Calculated properties

Calculations on Nb3Ga2 (P4/mbm) (keeping the Hf3Ga2 lattice) with r2SCAN yield an average nearest-neighbor distance of 2.695 angstrom and a mean first-shell distance at the Nb site of 3.018 angstrom.

With HSE06, we obtain for CsBeCrS3 (Cmcm) a calculated min. direct gap of 2.44 eV.

With r²SCAN+U, we obtain for AgCu2RuF8 (P-1) a largest on-site spin moment (sphere-integrated) of 0.74 μ_B.

With r²SCAN+rVV10, we obtain for Pd (111)/CaO (001) a metal–substrate distance of 2.54 angstrom.

With DD-RSH-CAM, we obtain for Y on the Mg site (Y_Mg) in Y2MgSe4 spinel a (0/+1) donor level above the valence band of 2.63 eV and a (0/+1) donor level below the conduction band of 0.04 eV.

With r2SCAN, we obtain for SrCuSi3 (I4mm) an ab-plane electron-phonon resistivity at room temperature of 10.93 micro-ohm cm, a ρ_c (phonon-limited, 300 K) of 60.04 micro-ohm cm, a dimensionless electron–phonon coupling λ_el-ph of 0.375 and an electronic mean free path at room temperature of 13.70 nm.

With r2SCAN, we obtain for Nb2Ni3Pt4 (C2/m) a wavelength at the reflectance minimum of 700 nm and a reflectivity at the dip wavelength of 57 %.

Calculations on (NH4)2Co[B6O7(OH)6]2·4H2O (P-1) with HSE06 yield a calculated min. direct gap of 5.14 eV.

Calculations on Sr3ScTi2O9 (P-3m1) with r2SCAN yield a CIELAB lightness L* of 41, a CIELAB a* (+ red, − green) of -1, a colour coordinate b* of -6 and a C* of 6.

With HSE06 + spin-orbit coupling, we obtain for free carriers (electrons) in Ba7Cl2F12 (P-6) a Seebeck coefficient at room temperature and a carrier concentration of 1e+18 cm⁻³ of -436 μV K⁻¹, a Seebeck coefficient at room temperature and a carrier concentration of 1e+19 cm⁻³ of -243 μV K⁻¹, a Seebeck coefficient at room temperature and a carrier concentration of 1e+20 cm⁻³ of -86 μV K⁻¹ and a Seebeck coefficient at room temperature and a carrier concentration of 1e+21 cm⁻³ of -7 μV K⁻¹.

Calculations on AlB2-type TiB2 (P6/mmm) with r2SCAN yield an average Bader charge of Ti of 1.54 e and an average Bader charge of B of -0.77 e.

Calculations on LaRh2P2 (I4/mmm) with LDA yield a formation energy of -1.14 eV per atom.